Computed values

compound; space group; case; method; result
D03 Fe₃Ga; -; -; MACE-MPA-0 (machine-learned potential); lowest optical phonon at the zone centre (negative if imaginary) 194.8 cm⁻¹
Sb2O3; Pccn; Cl on O's site, site 8e at 0.15 0.06 0.86, in the growth that favours it most; r2SCAN with HSE06 band edges; "formation energy with Fermi level at valence band top (charge +1) -0.47 eV; formation energy with Fermi level at valence band top (charge -1) 4.42 eV"